IrTeBr (space group P3m1) was studied in r2SCAN+D4, where its unit-cell volume equals 77.67 Å³ and its number of atoms in the cell equals 3.
Within DFT-PBE, C54 NbSi2 (space group Fddd) is found to have a conventional cell volume of 355.4 Å³ and a number of atoms in the cell of 24.
Within DFT-PBE, PbHfSr₂O₆ (space group I4/m) is found to have a cell volume V (20 atoms) of 291.1 Å³ and a volume per atom of 14.55 Å³.
Within DFT (LDA), NaAlI4 (space group I-4) is found to have a conventional cell volume of 481.2 Å³, a number of atoms in the cell of 12 and a volume per atom of 40.10 Å³.
NaSi₆ (space group Cmcm) was studied in DFT (LDA), where its cell volume equals 519.1 Å³ and its number of atoms in the cell equals 28.
Within EAM (force field), Mo₇W₅ (space group C2/m) is found to have a volume of the unit cell (24 atoms) of 379.6 Å³.
Within DFT (r2SCAN), AlIr₂TaLa (space group I4̄m2) is found to have a volume of the conventional unit cell (Z = 2) of 199.5 Å³.
TlLa₃C (space group Pm3̄m) was studied in LAK, where its unit cell volume (5 atoms) equals 151.6 Å³ and its volume per atom equals 30.32 Å³.